Calculated properties

| compound | space group | method | remark | result |
|---|---|---|---|---|
| Sr2Ag5Cd5 | Cmmm | r²SCAN | - | net magnetic moment 0.00 μB/formula unit |
| La2MnPt4Sn3 | P-4m2 | r²SCAN | - | net moment 0.00 μB/formula unit |
| RbCrVCl6 | P-31m | v2-sregTM | another spin order may be lower | net magnetic moment 6.00 μB per formula unit |
| MoVS4 | P-6m2 | LDA | - | magnetic moment 0.45 μB per formula unit |